Simulation summary

With DFT-r2SCAN, we obtain for VWB2 (space group Pmc2_1, orthorhombic) an absorption cross section per particle volume (C_abs/V) for a small sphere immersed in water, 400 to 700 nm of 15 μm²/μm³ and an absorption cross section per particle volume (C_abs/V) for a small sphere immersed in water, 700 to 1350 nm of 5.3 μm²/μm³.
With DFT-r2SCAN, we obtain for NbIr8 (space group I4/mmm) an absorption cross section per particle volume (C_abs/V) for a small sphere immersed in water, 400 to 700 nm of 7.4 μm²/μm³ and an absorption cross section per particle volume (C_abs/V) for a small sphere immersed in water, 700 to 1350 nm of 2.8 μm²/μm³.